orthorhombic HfW in Cmmm was studied in DFT (PBE), where its unit cell volume (4 atoms) equals 73.90 Å³ and its volume per atom equals 18.48 Å³.
Within SCAN, orthorhombic CsSrI₃ in Cmcm is found to have a unit cell volume (Z = 4) of 951.8 Å³ and a volume per atom of 47.59 Å³.
Within DFT (PBEsol), orthorhombic Mg₂Al₂O₅ in Ima2 is found to have a unit cell volume (36 atoms) of 349.6 Å³.
Within r2SCAN meta-GGA, tetragonal Hf₃ZnAl₂ in P4/mmm is found to have a unit cell volume (6 atoms) of 109.7 Å³ and a volume per atom of 18.28 Å³.
tetragonal LiMgBi in P4/nmm was studied in PET-OMat-S (machine-learned potential), where its unit cell volume (Z = 2) equals 140.9 Å³ and its volume per atom equals 23.48 Å³.
Within DFT (PBEsol), Ni3Sn-type La3Al in P63/mmc is found to have a unit cell volume of 233.1 Å³ and a number of atoms in the cell of 8.
Rb2Gd3AsS4 in P63/mmc was studied in DFT (PBE), where its unit cell volume equals 561.0 Å³ and its number of atoms in the cell equals 20.
trigonal ZnHg₂Cu₃ in P-3m1 was studied in DFT (PBEsol), where its unit cell volume (Z = 1) equals 88.15 Å³.
orthorhombic Ni₅Ta₁₁O₃₂ in Cmmm was studied in r2SCAN meta-GGA, where its unit cell volume equals 1087 Å³ and its number of formula units Z equals 2.
hexagonal Ta₃Se₄ in P6₃/m was studied in r2SCAN meta-GGA, where its unit cell volume (14 atoms) equals 304.2 Å³.
tetragonal TaCr₈ in I4/mmm was studied in PET-OMat-S (machine-learned potential), where its unit cell volume (Z = 2) equals 222.1 Å³.
rhombohedral Ag₃AuSe₂ in R-3c was studied in MS-B86bl, where its unit cell volume (hexagonal axes, Z = 6) equals 786.5 Å³.